First-principles data

MnRuZn4 [P4/mmm]; r²SCAN (remark: doubtful: it relaxed to a cell whose proportions differ from the given one's by over 8%); unit cell volume (Z = 1): 83.78 Å³
IrGaAl [F$\bar{4}$3m, no. 216]; r²SCAN; unit cell volume (12 atoms): 201.5 Å³